DFT results

crystal; symmetry; theory; ρ_calc [g cm⁻³]; E_compound − E_competing phases [meV per atom]
CuCo2O4; I41/amd, #141; r2SCAN+U; 6.34; 21